{"formula": "Ti6Mn5Pt", "sg": "Immm, No. 71", "xc": "r2SCAN", "ρ [g cm⁻³]": 7.62}
{"formula": "Cs2K2PtC2I2", "sg": "C2/m, No. 12", "xc": "r²SCAN+rVV10", "ρ [g cm⁻³]": 4.13, "E_compound − E_competing phases [meV per atom]": 80, "cohesive energy [eV/atom]": 3.89}
{"formula": "huntite-type YGa3(BO3)4", "xc": "r²SCAN+rVV10", "ρ [g cm⁻³]": 4.64, "E_compound − E_competing phases [meV per atom]": 10, "cohesive energy [eV/atom]": 6.25}
{"formula": "RbB4CN3", "sg": "P63/mmc, No. 194", "xc": "r2SCAN", "ρ [g cm⁻³]": 2.37, "E_compound − E_competing phases [meV per atom]": 5, "cohesive energy [eV/atom]": 6.27}
{"formula": "PbZrO4", "sg": "P2/c", "xc": "PBEsol", "ρ [g cm⁻³]": 7.66, "E_compound − E_competing phases [meV per atom]": 44}
{"formula": "Nb2W2RuC5", "sg": "P3m1, No. 156", "xc": "r2SCAN", "ρ [g cm⁻³]": 11.06, "nearest-neighbor distance averaged over all atoms [Å]": 2.173, "lattice parameter a [Å]": 2.954, "c [Å]": 14.20, "⟨d⟩ from the Ru site to its 6 NNs [Å]": 2.178}
{"formula": "Ba3PbCl8", "sg": "Pm", "xc": "r2SCAN", "ρ [g cm⁻³]": 4.31, "E_compound − E_competing phases [meV per atom]": 8, "cohesive energy [eV/atom]": 4.14}
{"formula": "a-Ge14.7Te18.7O66.7", "xc": "r²SCAN+rVV10", "remark": "a learned potential made the glass", "mass density [g cm⁻³]": 5.057, "modulus of elasticity [GPa]": 52.557, "avg. CN of cations": 4.172, "mean nearest-neighbour bond distance [Å]": 1.871, "formation energy per atom [eV/atom]": -1.365}
{"formula": "FeNiRh", "sg": "I4mm, No. 107", "xc": "r2SCAN", "remark": "elastically unstable", "ρ [g cm⁻³]": 9.65}
{"formula": "a-Hf28.2La4.1Y2.1O65.6", "xc": "r²SCAN+rVV10", "remark": "a learned potential made the glass", "mass density [g cm⁻³]": 8.863, "modulus of elasticity [GPa]": 132.798, "avg. CN of cations": 6.598, "mean nearest-neighbour bond distance [Å]": 2.177, "formation energy per atom [eV/atom]": -3.763}
{"formula": "BaSrTiF6", "sg": "P21, No. 4", "xc": "r²SCAN+U", "ρ [g cm⁻³]": 4.41, "E_compound − E_competing phases [meV per atom]": 40}
{"formula": "CsBiSiS4", "sg": "P21/c, No. 14", "xc": "r2SCAN", "ρ [g cm⁻³]": 4.05, "E_compound − E_competing phases [meV per atom]": -30, "cohesive energy [eV/atom]": 3.73, "experiment": "density 4.225 g/cm³ (monoclinic, 153 K, from X-ray cell)"}
{"formula": "CuAu-ordered CuInS2", "sg": "P-4m2", "xc": "r2SCAN", "ρ [g cm⁻³]": 4.75, "E_compound − E_competing phases [meV per atom]": -42, "cohesive energy [eV/atom]": 3.68, "experiment": "CuInS2 (chalcopyrite, I-42d): density 4.74 g/cm³ (298 K)"}
{"formula": "a-SbSe (atomic ratio Sb:Se = 23:77)", "xc": "r²SCAN+rVV10", "remark": "a learned potential made the glass", "mass density [g cm⁻³]": 4.88}
{"formula": "a-Hf–Nb–Y–O (19.1 at.% Hf, 9.4 at.% Nb, 3.9 at.% Y and 67.6 at.% O)", "xc": "r²SCAN+rVV10", "remark": "a learned potential made the glass", "mass density [g cm⁻³]": 7.39}
{"formula": "Y2Cu3Sn6", "sg": "I4mm, No. 107", "xc": "r2SCAN", "ρ [g cm⁻³]": 7.28}
{"formula": "Y12Pt6In", "sg": "Im-3, No. 204", "xc": "r2SCAN", "ρ [g cm⁻³]": 7.83}
{"formula": "Mn2FeGa", "sg": "F-43m, No. 216", "case": "-1% biaxial strain in the (001) plane", "xc": "r2SCAN", "ρ [g cm⁻³]": 7.857, "nearest-neighbor distance averaged over all atoms [Å]": 2.529, "shortest Mn–neighbor distance in the first coordination shell [Å]": 2.529, "maximum first-shell Mn–neighbour separation r_max [Å]": 2.529, "ε_zz (z normal to the (001) plane) [%]": 1.737}
{"formula": "Mg2ZnAs2", "sg": "P3m1, No. 156", "xc": "r²SCAN+rVV10", "ρ [g cm⁻³]": 4.42, "E_compound − E_competing phases [meV per atom]": 5, "cohesive energy [eV/atom]": 2.89}
{"formula": "Hf3Pd5", "sg": "P4/mmm", "xc": "r2SCAN", "ρ [g cm⁻³]": 12.90, "E_compound − E_competing phases [meV per atom]": -6, "cohesive energy [eV/atom]": 5.75, "electronic density of states at the Fermi level N(E_F) [per eV per atom]": 0.44}
{"formula": "La2Pd3AuSn4", "sg": "P-4m2, No. 115", "xc": "r2SCAN", "ρ [g cm⁻³]": 9.14}
{"formula": "AlCl3", "sg": "C2/m, No. 12", "xc": "r²SCAN+rVV10", "ρ [g cm⁻³]": 1.98, "E_compound − E_competing phases [meV per atom]": 71, "cohesive energy [eV/atom]": 3.70, "experiment": "AlCl3 (hexagonal): density 2.44 g/cm³ (298 K, fused)"}
{"formula": "a-In–Ge–Zr–O (26.4 at.% In, 9.1 at.% Ge, 2.3 at.% Zr and 62.3 at.% O)", "xc": "r²SCAN+rVV10", "remark": "a learned potential made the glass", "mass density [g cm⁻³]": 6.215, "modulus of elasticity [GPa]": 99.072, "avg. CN of cations": 5.448, "mean nearest-neighbour bond distance [Å]": 2.087, "formation energy per atom [eV/atom]": -1.904}
{"formula": "InBiSe2", "sg": "R3m, No. 160", "xc": "r2SCAN", "ρ [g cm⁻³]": 6.605, "nearest-neighbor distance averaged over all atoms [Å]": 2.959, "lattice parameter a [Å]": 4.190, "c [Å]": 23.89, "⟨d⟩ from the Se site to its 6 NNs [Å]": 3.149}